We ran r2SCAN+U on Rb3MoF7 [Cm] and found that its electron effective mass along b is 3.8 m0 and its conduction-band effective mass at 8° from the normal to the (001) plane is 19 m0.
When tantalum(V) nitride (110) (Cmcm) deposited on titanium dioxide (112) (I4₁/amd), coincidence cell 3 is calculated with r2SCAN+rVV10, the interface separation energy is 1.38 J m-2, the minimum interfacial distance is 1.90 Å and the interface dipole is -0.665 eV.